Simulation summary

Ba3ScAlO6 (space group I4mm) by r2SCAN => cell volume V (22 atoms) 348.9 Å³